{"compound": "B2 CoGa", "space_group": "#221", "system": "+2% uniaxial strain along [001], other dimensions held", "method": "GGA-PBEsol", "remark": "doubtful: the average over energy may be far from the value at the Fermi level itself, and can even change the other way", "mean density of states in a window of roughly ±0.2 eV centred on EF [states/eV per atom]": 0.676, "average Fermi velocity [10⁵ m/s]": 2.693}
{"compound": "Ni2Mn3V(PO4)6", "space_group": "P1", "method": "r2SCAN+U", "distance to the convex hull [meV atom⁻¹]": 54, "calculated density [g/cm³]": 3.56}